Task: estimate the r²SCAN result for Ni5AuAl6 (Cmmm).
Answer: volume of the conventional unit cell (Z = 2) 299.0 Å³

Task: estimate the r²SCAN result for Al2SiN3 (Pnnm).
Answer: volume of the unit cell (Z = 4) 267.6 Å³ and volume per atom 11.15 Å³

Q: What does GGA-PBEsol give for Ca2GaIO6 (R3)?
A: The unit cell volume (hexagonal axes, 30 atoms) is 436.1 Å³ and the volume per atom is 14.54 Å³.

Q: What does r²SCAN give for Y3ScO6 (R-3)?
A: The unit cell volume (hexagonal axes, Z = 6) is 846.0 Å³.

Q: What does MACE-MPA-0 (machine-learned potential) give for fluorite-type SiO2 (Fm-3m)?
A: The volume of the conventional unit cell (Z = 4) is 95.46 Å³ and the volume per atom is 7.955 Å³.

Q: What does r²SCAN give for La8MgAl7O24 (Pm-3m)?
A: The unit-cell volume is 440.4 Å³, the number of atoms in the cell is 40 and the volume per atom is 11.01 Å³.

Q: What does HISS give for Sr2CuIn3 (Cm)?
A: The unit cell volume (Z = 2) is 333.1 Å³ and the volume per atom is 27.76 Å³.

Task: estimate the r²SCAN result for chalcopyrite MgGeAs2.
Answer: unit cell volume (Z = 4) 394.2 Å³ and volume per atom 24.64 Å³

Task: estimate the r²SCAN result for MnPd3Ge2 (Pnma).
Answer: unit cell volume (Z = 4) 361.2 Å³

Task: estimate the GGA-PBE result for ScLuTa2O8 (Imm2).
Answer: unit cell volume (Z = 2) 301.3 Å³

Task: estimate the PET-MAD-S 1.6 (machine-learned potential) result for CsHgInI6 (P312).
Answer: cell volume V 443.6 Å³, number of formula units Z 1 and volume per atom 49.29 Å³

Task: estimate the SevenNet-0 (machine-learned potential) result for CdZnO2 (C222).
Answer: unit cell volume 116.7 Å³ and number of formula units Z 2